Crystal & Symmetry & System & Theory & Lowest optical-branch frequency at the BZ center (negative for an imaginary mode) [cm-1] \\
\hline
Zn2OCl2 & P-3m1 & - & rVV10 & -124.3 \\
C5FeO5 & #15 & at 4.5 GPa & PET-OMAD-S+D3(BJ) (machine-learned potential) & 50.15 \\
Ge5SSeTe3 & #8 & (001) plane strained biaxially by +1% & r²SCAN & 36.55 \\
PdSr2O4 & #65 & - & SevenNet-l3i5 (machine-learned potential) & 97.42 \\
LiY2AuO2Te2 & P-4m2 & +2.4% uniaxial strain along [100] & GGA-PBEsol & 35.00 \\
AuNi & #129 & - & EAM (force field) & 76.29 \\
Hf2GaP & Cmcm & - & PET-OMat-S (machine-learned potential) & 58.74 \\
InZn2 & #63 & - & HSE & 28.73 \\